First-principles data

trigonal FePtCo in P3m1 | EAM (force field) | cell volume 36.89 Å³ | number of atoms in the cell 3
cubic Ni₄PdW in F-43m | HSE06 | cell volume 280.5 Å³ | number of formula units Z 4 | volume per atom 11.69 Å³